DFT results

With PBE+U, we obtain for Ba2FeGe2O7 in P-421m a unit cell volume of 410.4 Å³ and a number of formula units Z of 2. With r²SCAN, we obtain for Au6Cd12Hg2Pd5Rh2 in No. 12 a unit cell volume of 1935 Å³ and a number of formula units Z of 4. Calculations on AuB4Ba2Co2Rh in No. 21 with r²SCAN yield a unit-cell volume (20 atoms) of 330.0 Å³ and a volume per atom of 16.50 Å³. Calculations on Ga2P2Yb in No. 164 with GGA-PBEsol yield a unit cell volume of 94.04 Å³ and a number of atoms in the cell of 5. With r²SCAN, we obtain for BaNb2O12Pb3Ti2 in No. 107 a cell volume (40 atoms) of 518.3 Å³. Calculations on Ga2Th in No. 129 with GGA-PBE yield a cell volume V (6 atoms) of 136.4 Å³. With r²SCAN, we obtain for Pd5Zr3 in No. 123 a volume of the conventional unit cell of 140.7 Å³, a number of formula units Z of 1 and a volume per atom of 17.59 Å³. With GGA-PBEsol, we obtain for Hf4Rh3Ru in No. 38 a volume of the conventional unit cell of 273.9 Å³ and a number of formula units Z of 2.